Computed values

With r2SCAN, we obtain for NbBa<sub>2</sub>SbO<sub>6</sub> (R3) a B<sub>0</sub> of 55 GPa. Calculations on Ta2Nb2CN (P3m1) with PET-MAD-S 1.6 (machine-learned potential) (remark: without LO-TO splitting) yield a highest-frequency Γ mode without LO–TO splitting of 599 1/cm.